Simulation summary

Within r2SCAN+rVV10, Rb3Ho3US8 (space group R-3m) (remark: 4f levels left out) is found to have a computed band-gap energy of 0.80 eV.
the Ba2Pd2Ga3 (100) surface (space group C2/m) (Ga termination above Ba) was studied in r²SCAN, where its outward relaxation of surface Ga atoms relative to the slab center equals -0.14 Å.
Within r2SCAN+rVV10, C18H10Br2N2O2S (space group C2/c) is found to have an energy above the convex hull of 338 meV per atom, an atomisation energy per atom of 5.26 eV per atom and a density of 2.03 g/cm3.
Within r²SCAN, ordered ZnGa0.5Al0.5 (space group Pmma) (remark: metallic, and in good metals electrons carry most of the heat) is found to have a ratio of bulk modulus to shear modulus of 3.21, a v_l of 4.36 km/s, a transverse wave speed c_T of 2.05 km/s, a mean sound speed of 2.30 km/s, a Debye temperature of 276 K and a minimum lattice thermal conductivity of 0.76 W/mK.
OsSi4Sb4 (space group P1) was studied in HSE06, where its computed minimum direct band gap equals 1.632 eV.
alpha-zinc pyrovanadate (space group C2/c) was studied in r²SCAN, where its rigidity modulus equals 32 GPa and its E-modulus equals 82 GPa.
Within TPSSh, Ga2AlBP4 (space group P3m1) is found to have a computed minimum direct band gap of 1.360 eV.
Within r²SCAN, SrCaAu2Al2 (space group P-3m1) is found to have a color coordinate L* of 85, a CIELAB red-green coordinate a* of 1, a CIELAB yellow-blue coordinate b* of 5 and a C*_ab of 5.